Computed values

With r2SCAN+U, we obtain for Mg3Mn5O4(BO3)4 (space group P1) a unit cell volume of 277.2 Å³ and a number of formula units Z of 1.
With MACE-MPA-0 (machine-learned potential), we obtain for beta-Si₂W a volume of the unit cell (9 atoms) of 120.6 Å³.
With r2SCAN, we obtain for Nb₂PtRuSn₂ (space group I-42d, no. 122) a unit cell volume of 478.8 Å³ and a number of atoms in the cell of 24.
With HSE06, we obtain for V4AuAlGe2 (space group P-6m2) a volume of the conventional unit cell of 115.2 Å³ and a number of atoms in the cell of 8.
Calculations on GeN₄Si₂ (space group Imma, no. 74) with CHGNet 0.3.0 (machine-learned potential) yield a conventional cell volume (Z = 4) of 254.5 Å³ and a volume per atom of 9.089 Å³.
With r2SCAN+rVV10, we obtain for FMg₂Se₄V (space group P2₁, no. 4) a cell volume of 1337 Å³, a number of atoms in the cell of 64 and a volume per atom of 20.89 Å³.
Calculations on Al₂BGaSb₄ (space group Pmm2, no. 25) with r2SCAN+rVV10 yield a unit cell volume of 208.9 Å³, a number of atoms in the cell of 8 and a volume per atom of 26.12 Å³.
Calculations on defect chalcopyrite Ga₂HgS₄ with r2SCAN yield a unit cell volume of 320.3 Å³ and a number of atoms in the cell of 14.
With HSE06, we obtain for AgAlGeSe₄ (space group I-4, no. 82) a unit cell volume of 358.7 Å³, a number of atoms in the cell of 14 and a volume per atom of 25.62 Å³.
Calculations on CoFeGeRu (space group F-43m, no. 216) with PBE yield a unit cell volume (16 atoms) of 203.7 Å³.
With r2SCAN, we obtain for Zr4Ti4CuAg3 (space group Cm) a unit-cell volume (24 atoms) of 449.3 Å³.
Calculations on MgZnAlO2(BO3) (space group Pbam) with PBEsol yield a cell volume of 326.9 Å³ and a number of atoms in the cell of 36.
Calculations on hcp Re (space group P63/mmc) with PET-OMAD-S (machine-learned potential) yield a conventional cell volume of 29.12 Å³ and a number of atoms in the cell of 2.
Calculations on AuNbS₂ (space group P6₃/mmc, no. 194) with r2SCAN yield a unit-cell volume of 150.3 Å³ and a number of atoms in the cell of 8.
With r2SCAN+rVV10, we obtain for SrBiO2Cl (space group I4mm) a conventional cell volume of 195.5 Å³, a number of atoms in the cell of 10 and a volume per atom of 19.55 Å³.
With r2SCAN, we obtain for InN₃Sc₂ (space group C2/c, no. 15) a unit-cell volume of 283.3 Å³, a number of formula units Z of 4 and a volume per atom of 11.81 Å³.
Calculations on CsO (space group Immm, no. 71) with PET-MAD-S 1.6 (machine-learned potential) yield a unit cell volume (8 atoms) of 210.0 Å³.
Calculations on B₂O₈Sb₂Th (space group R-3m, no. 166) with r2SCAN+rVV10 yield a cell volume (hexagonal axes, Z = 3) of 462.1 Å³.
Calculations on Cs2MgI3Cl (space group Immm) with r2SCAN+D4 yield a cell volume V of 577.6 Å³ and a number of atoms in the cell of 14.
With PBEsol, we obtain for In₂NiRh (space group Fm-3m, no. 225) a conventional cell volume (Z = 4) of 251.0 Å³ and a volume per atom of 15.69 Å³.
With PET-MAD-S 1.6 (machine-learned potential), we obtain for black P₂Zn a cell volume of 470.9 Å³ and a number of formula units Z of 8.
Calculations on rocksalt CTi with SCAN yield a volume of the conventional unit cell of 81.15 Å³ and a number of atoms in the cell of 8.
Calculations on AlN₂Ti (space group I4₁/amd, no. 141) with LDA yield a volume of the conventional unit cell of 139.6 Å³, a number of formula units Z of 4 and a volume per atom of 8.722 Å³.
With SevenNet-l3i5 (machine-learned potential), we obtain for Mg₂O₃Zn (space group P2₁/m, no. 11) a unit cell volume (Z = 2) of 117.9 Å³.